{"formula": "TiBaTe2H2", "sg": "Pmm2", "xc": "PBE", "unit cell volume [Å³]": 122.5, "number of formula units Z": 1}
{"formula": "HfTiCl6", "sg": "P-31c", "xc": "r²SCAN+U+rVV10", "unit cell volume [Å³]": 400.0, "number of formula units Z": 2}
{"formula": "GeSi3O8", "sg": "Fmm2", "xc": "PBEsol", "unit cell volume (48 atoms) [Å³]": 888.3, "volume per atom [Å³]": 18.51}
{"formula": "3C-AlN", "xc": "AM05", "unit cell volume [Å³]": 84.28, "number of formula units Z": 4}
{"formula": "Ag2IrBr6", "sg": "Fm-3m", "xc": "AM05", "unit cell volume [Å³]": 955.9, "number of atoms in the cell": 36}
{"formula": "γ′-Ni3Al", "sg": "Pm-3m", "xc": "MACE-MPA-0 (machine-learned potential)", "unit cell volume [Å³]": 45.17, "number of atoms in the cell": 4}
{"formula": "Hf3Ti3Fe4Ni2", "sg": "I4/mmm", "xc": "vdW-DF2", "unit cell volume [Å³]": 365.2, "number of formula units Z": 2, "volume per atom [Å³]": 15.22}
{"formula": "TiNbFe", "sg": "Imma", "xc": "HISS", "unit cell volume (Z = 4) [Å³]": 180.6, "volume per atom [Å³]": 15.05}
{"formula": "Zr2Cu", "sg": "C2/m", "xc": "SevenNet-l3i5 (machine-learned potential)", "remark": "doubtful: it relaxed to a cell whose proportions differ from the given one's by over 8%", "unit cell volume [Å³]": 237.0, "number of formula units Z": 4}
{"formula": "RhAlF6", "sg": "R-3", "xc": "HSE06", "unit cell volume (hexagonal axes, 24 atoms) [Å³]": 278.2}
{"formula": "cubic GeTe", "xc": "PET-MAD-S 1.6 (machine-learned potential)", "unit cell volume [Å³]": 213.1, "number of atoms in the cell": 8}
{"formula": "A15 W", "xc": "EAM (force field)", "unit cell volume [Å³]": 122.0, "number of atoms in the cell": 8}
{"formula": "CoTiSi", "sg": "Pnma", "xc": "PBEsol", "unit cell volume [Å³]": 151.6, "number of atoms in the cell": 12, "volume per atom [Å³]": 12.63}
{"formula": "TaMo3CN", "sg": "Cm", "xc": "r2SCAN", "unit cell volume [Å³]": 151.1, "number of atoms in the cell": 12}
{"formula": "VLiCs2O4", "sg": "I-4", "xc": "r2SCAN", "unit cell volume [Å³]": 288.2, "number of atoms in the cell": 16}
{"formula": "Pd5Mo", "sg": "Cmmm", "xc": "r2SCAN", "unit cell volume (12 atoms) [Å³]": 178.7}